r2SCAN with HSE06 band edges predicts that Hfᵢ in barium hexafluorohafnate (Cmme) (in the growth that favours it most) (remark: further charges may be stable) has an energy of defect formation with the Fermi level at the gap centre of -2.70 eV.
r2SCAN+rVV10 gives PdSiSe₃ (C2/m) a Pd a-axis RMS displacement at 298 K of 0.138 Å, a b-axis RMS displacement of Pd at 298 K of 0.087 Å, a 298 K rms displacement ⟨u_c²⟩^(1/2) of palladium atoms of 0.113 Å, a Si a-axis RMS displacement at 298 K of 0.142 Å, a b-axis RMS displacement of Si at 298 K of 0.089 Å and a 298 K rms displacement ⟨u_c²⟩^(1/2) of silicon atoms of 0.116 Å.
r2SCAN+U gives K₂MnU₃O₁₂ (R-3m) a modulus of the Mn atomic spin moment with SO coupling of 2.59 Bohr magnetons.
r2SCAN with HSE06 band edges predicts that crystalline Ta₃WN₄ on a-HfO₂, interfacial oxygen 7 nm⁻² (remark: a learned potential made the glass; doubtful) has a Φ_Bp of 2.706 eV.
r2SCAN gives Ca₃Au₂In (P4/mmm) a K_0 of 49 GPa.
r2SCAN+U gives MnSbO₄ (Cm) a ⟨q_Bader⟩(Mn) of 1.85 e, a ⟨q_Bader⟩(Sb) of 3.11 e and a ⟨q_Bader⟩(O) of -1.24 e.
r2SCAN + spin-orbit coupling predicts that electrons in Cu2HgSiTe3S (Cm) (remark: The undoped crystal's own electrons and holes change the coefficient by 10 μV/K or more up to 10¹⁹ per cm³ at 600 K and up to 10¹⁹ at 900 K, and the second set's often at heavier doping and lower temperature too. Those values hang on the gap, and on giving electrons and holes the same relaxation time. r2SCAN usually makes a gap too narrow. HSE06 gives these bands a gap of 0.70 eV) has a maximum S²σ/τ at 300 K of 3.2 ×10¹⁰ W/(m K² s), a maximum S²σ/τ at 600 K of 12 ×10¹⁰ W/(m K² s) and a maximum S²σ/τ at 900 K of 25 ×10¹⁰ W/(m K² s).
r2SCAN gives TlH2Cl3 (C2/c) a NN H–Cl separation of 1.36 Å and a NN Tl–Cl separation of 3.09 Å.
r2SCAN predicts that MgCrN2 (Pna21) has a V/N of 12 Å³ per atom.
r2SCAN with HSE06 band edges gives Sᵢ in sodium lutetium sulfide (R-3m) an ε(2+/1+) − E_v of 0.15 eV, an E_c − ε(2+/1+) of 3.13 eV, an ε(1+/0) − E_v of 0.50 eV, an E_c − ε(1+/0) of 2.78 eV, an ε(0/2−) − E_v of 3.11 eV and an E_c − ε(0/2−) of 0.17 eV.
r2SCAN+U+rVV10 gives Mn₃Sb₅O₉I₃ (P-1) a heat of formation of -1.5 eV atom⁻¹.
r2SCAN with HSE06 band edges gives Cl_F in ZnPdF₆ (R-3) a 300 K emission peak width (FWHM) for capture of a CBM electron by the +1 charge state of 0.36 eV.
PBEsol predicts that BaTiV₂O₈ (P-3m1) has a lowest optical phonon frequency at Γ (imaginary shown as negative) of 27.02 cm-1, a direction-averaged optical dielectric constant of 4.666, an orientationally averaged refractive index in the long-wavelength limit of 2.160 and an optical birefringence (extraordinary minus ordinary) of -0.161.
HSE03 predicts that TiMnSn₂O₈ (Immm) has a magnetic moment of 0.2 μB per atom.
r2SCAN predicts that Sc₃Hf₄ (P6₃/m) has a calculated E_g (with SOC) of 0.00 eV.
r2SCAN gives CaYS₂ (R-3m) a heat of formation of -2.3 eV atom⁻¹.
r2SCAN gives Bi2O2S (C2/c) a NN Bi–O separation of 2.16 Å and a NN Bi–S separation of 2.80 Å.
r2SCAN with HSE06 band edges predicts that Te_Sb in WSb₂O₆ (P-1) (site 2i at 0.13 0.57 0.67) has an ε(1+/0) − E_v of 2.43 eV and an E_c − ε(1+/0) of 0.01 eV.
r2SCAN+rVV10 predicts that CsS₃ (P-1) has a shortest S–S distance of 2.03 Å and a NN Cs–S separation of 3.50 Å.
r2SCAN gives Zn₂(O₂)(SeO₄)₂ (P2₁/c) an electric field gradient V_zz at Zn of -1.72 ×10²¹ V/m², an EFG asymmetry (Zn) of 0.98, a Zn quadrupolar coupling magnitude of 5.09 MHz, a highest pure quadrupole resonance frequency of zinc of 1.35 MHz, an electric field gradient V_zz at Se of -1.68 ×10²¹ V/m² and an EFG asymmetry (Se) of 0.84.
As measured, BeTe (F-43m) has a smallest direct gap of 4.2 eV. PBEsol predicts that BeTe (F-43m) has a calculated smallest direct gap of 3.61 eV.
r2SCAN+rVV10 gives C₄H₆O₃ (P2₁/c) a bulk-to-shear modulus ratio of 1.66, a compressional wave velocity of 4.03 km s⁻¹, a transverse wave speed c_T of 2.33 km s⁻¹, an average acoustic velocity of 2.59 km s⁻¹, a Debye temp. of 381 K and a minimum lattice thermal conductivity of 1.2 W/mK.
r2SCAN+rVV10 gives P4/mmm TiAlN2(110) [rock salt (100)] on P21/c As2Se3(010) a shortest interfacial contact distance of 2.53 Å and an interface dipole of -2.21 eV.
r2SCAN+rVV10 gives C12H10Br2CdN4S2 (C2/c) a heat of formation of -0.1 eV atom⁻¹.
r2SCAN gives Mg₃Ir₂H₁₂ (Cm) a heat of formation of -0.4 eV atom⁻¹.
r2SCAN+rVV10 shifted to the HSE06 gap predicts that C₇H₉AgF₄O₄S₂ (P-1) has a direct-transition absorption onset at α = 1 × 10⁴ cm⁻¹ of 4.34 eV, a calculated absorption edge offset above E_g of 0.06 eV, a direct-transition absorption onset at α = 10 × 10⁴ cm⁻¹ of 5.88 eV, a direct absorption coefficient at 589 nm of 0.00 per μm and a η_max of an ideal 0.5 μm thick solar cell (direct transitions only) of 0.0 %.
r2SCAN+rVV10 gives Ag₃PtI₂Cl₆ (C2/m) a N(E_F) with SOC of 0.55 per eV per atom.
r2SCAN gives O_C (next to 6 Ta) in Ta₄VC₅ (I4/mmm) (1 in 25) (remark: doubtful: the cells may differ in a second way, such as a distortion that only some of them made, so their differences needn't come from the stated change) a density of states within about 0.4 eV of the Fermi energy of 0.382 states/eV per atom.
LDA predicts that BeHg₂MgTe₄ (I-4) has a calculated minimum direct band gap of 0.757 eV.
r2SCAN gives Lu₂Co₁₂P₇ (P-6) a per-atom electron population of the occupied Lu(5d) states of 2.6, a per-atom electron population of the occupied Lu(4f) states of 14, a barycentre of the filled part of the Lu 4f band referenced to the Fermi energy of -4.63 eV, a per-atom electron population of the occupied Co(3d) states of 7.9, a barycentre of the filled part of the Co 3d band referenced to the Fermi energy of -2.28 eV and a per-atom electron population of the occupied P(3p) states of 3.7.
HSE06 gives a (110) slab of Nb₈Pt (I4/mmm) (13.7 Å film) a density of states within about 0.2 eV of the Fermi energy of 0.762 states/eV per atom.
r2SCAN gives KHSi₂O₅ (Pnma) a bulk-to-shear modulus ratio of 1.53, a compressional wave velocity of 5.43 km s⁻¹, a transverse wave speed c_T of 3.21 km s⁻¹, an average acoustic velocity of 3.56 km s⁻¹, a Debye temp. of 446 K and a minimum lattice thermal conductivity of 1.2 W/mK.